Calculations on Br2Cl4CrCs2 [#69] with r2SCAN+U+rVV10 yield a hull distance of 101 meV/atom, an electronic DOS g(EF) of 0.65 per eV per atom, an unenhanced Sommerfeld coefficient γ of 13.86 mJ/(mol K²) and a ρ_calc of 3.89 g/cm3.
Calculations on CuCNTe [R3m] with PET-OMAD-S (machine-learned potential) yield a 298.15 K entropy of 126.76 J/(mol K).
With r2SCAN, we obtain for CaPd6Zn5 [#65] a hull distance of 60 meV/atom, a cohesion energy of 3.41 eV/atom, an electronic DOS g(EF) of 0.23 per eV per atom, an unenhanced Sommerfeld coefficient γ of 6.6 mJ/(mol K²) and a ρ_calc of 9.30 g/cm3.
Calculations on Ti2NbAl9 [P-3m1] with r2SCAN yield an average linear thermal expansion coefficient at 300 K of 10.54 ppm/°C, a Grüneisen γ(300 K) of 1.622, an isobaric heat capacity at 300 K of 271.4 J/(mol K) and a 298.15 K entropy of 273.4 J/(mol K).
Calculations on Al9MgSc2 [#123] with r2SCAN yield a hull distance of 22 meV/atom, a cohesion energy of 3.81 eV/atom, an electronic DOS g(EF) of 0.36 per eV per atom, an unenhanced Sommerfeld coefficient γ of 10.2 mJ/(mol K²) and a ρ_calc of 2.88 g/cm3.
Calculations on PaS3 [#11] with r2SCAN+rVV10 yield a hull distance of 4 meV/atom, a cohesion energy of 5.57 eV/atom, an electronic DOS g(EF) of 0.22 per eV per atom, an unenhanced Sommerfeld coefficient γ of 2.04 mJ/(mol K²), a ρ_calc of 5.87 g/cm3 and a formation energy with SOC of -1.561 eV/atom.
Calculations on YMoFe [R-3m] with r2SCAN yield a hull distance of 111 meV/atom, a cohesion energy of 4.70 eV/atom, an electronic DOS g(EF) of 0.85 per eV per atom, an unenhanced Sommerfeld coefficient γ of 6.03 mJ/(mol K²) and a ρ_calc of 7.26 g/cm3.
Calculations on Y2Ni2Al [Immm] with PBEsol+DMFT yield a γ of 8.930 mJ/(mol K²).
With r2SCAN, we obtain for Al3Ta2 [#43] a hull distance of 89 meV/atom, a cohesion energy of 5.59 eV/atom, an electronic DOS g(EF) of 0.52 per eV per atom, an unenhanced Sommerfeld coefficient γ of 6.10 mJ/(mol K²), a ρ_calc of 9.19 g/cm3 and a formation energy with SOC of -0.258 eV/atom. Experimentally, Al3Ta2 (phase not stated) has a formation enthalpy of -94.6 kJ/mol (298 K, Knudsen effusion mass spectrometry).
Calculations on C15 Ir2Yb with r2SCAN yield a hull distance of 0.0 meV/atom, a cohesion energy of 6.16 eV/atom, an electronic DOS g(EF) of 1.95 per eV per atom, an unenhanced Sommerfeld coefficient γ of 13.80 mJ/(mol K²), a ρ_calc of 17.57 g/cm3 and a formation energy with SOC of -0.779 eV/atom.
Calculations on Co4FeHf5 [#123] with r2SCAN yield a hull distance of 11 meV/atom, a cohesion energy of 5.90 eV/atom, an electronic DOS g(EF) of 0.41 per eV per atom, an unenhanced Sommerfeld coefficient γ of 9.8 mJ/(mol K²), a ρ_calc of 12.41 g/cm3 and a formation energy with SOC of -0.369 eV/atom.
Calculations on PdSnZr [#62] with r2SCAN yield a hull distance of 139 meV/atom, a cohesion energy of 5.07 eV/atom, an electronic DOS g(EF) of 0.12 per eV per atom, an unenhanced Sommerfeld coefficient γ of 0.87 mJ/(mol K²), a ρ_calc of 8.84 g/cm3 and a formation energy with SOC of -0.723 eV/atom. In the lab, PdSnZr (AgAsMg type, F-43m) shows a density of 8.32 g/cm³ (powder, X-ray density).